DFT results

Q: What does r²SCAN+rVV10 give for HfTiCBr2 (P3m1)?
A: The E_hull is 6 meV atom⁻¹, the E_coh is 5.79 eV/atom, the N(E_F) is 0.19 per eV per atom, the bare linear specific-heat coefficient γ_b is 2.30 mJ/(mol K²), the density is 7.22 g cm⁻³ and the formation enthalpy with spin-orbit coupling is -1.328 eV/atom.

Q: What does r²SCAN give for Ru2NiSc3 (P4/mmm)?
A: The E_hull is 0.0 meV atom⁻¹, the E_coh is 5.48 eV/atom, the N(E_F) is 0.36 per eV per atom, the bare linear specific-heat coefficient γ_b is 5.10 mJ/(mol K²) and the density is 6.82 g cm⁻³.